First-principles data

Compound	Space group	Method	VB effective density of states at room temperature [cm^-3]	ΔE to next VB (same spin) [eV]	ΔE to VB top of opposite spin [eV]
Ra<sub>2</sub>CmOsO<sub>6</sub>	Fm-3m	DFT (r2SCAN)	4.5e+20	0.00	0.53